Computed values

crystal & symmetry & method & result \\
\hline
triclinic Ca2NbO10ScSi2 & #2 & PBE0 & conventional cell volume (16 atoms) 196.0 Å³ \\
triclinic As4Cs4Cu3Ni & #1 & DFT (r2SCAN) & cell volume V (12 atoms) 374.2 Å³ \\
tetragonal HfSiTa & #139 & MACE-MPA-0 (machine-learned potential) & unit cell volume 212.6 Å³; number of atoms in the cell 12 \\
cubic GePtZr & #216 & DFT-PBE & volume of the unit cell 239.5 Å³; number of atoms in the cell 12 \\
tetragonal InMg2O2P & #139 & MACE-MPA-0 (machine-learned potential) & unit cell volume 175.6 Å³; number of formula units Z 2 \\
triclinic Ca2Fe3Ge4Ru & #1 & DFT (r2SCAN) & volume of the conventional unit cell 173.6 Å³; number of formula units Z 1 \\
orthorhombic N2OSbTa & #69 & MACE-MPA-0 (machine-learned potential) & conventional cell volume 529.6 Å³; number of atoms in the cell 40 \\
orthorhombic Nb6TaZr & #38 & DFT-PBEsol & conventional cell volume (Z = 2) 287.9 Å³ \\